Simulation summary

Crystal  Symmetry  Case  Theory  Formation energy [eV/atom]
Ag₂MnBr₆  Pnnm  -  r2SCAN+U+rVV10  -0.59
NbNiZn2  I4/mmm  -  DFT (r2SCAN)  -0.16
TiWSi  Fmmm  -  DFT (r2SCAN)  -0.51
SrHoIO₆  P3̄1c  -  DFT (r2SCAN)  -2.10
Co₂Ti₃Nb(PO₄)₆  R3  -  r2SCAN+U  -2.61
ZrHfCrSe  Amm2  (1,1) superlattice  MACE-MPA-0 (machine-learned potential)  -0.32
C₂₈H₂₆Cu₂N₆S₄  P1̄  -  r2SCAN+rVV10  -0.01
Ba₃Sr₂Ti₅O₁₅  C2/m  -  DFT (LDA)  -3.52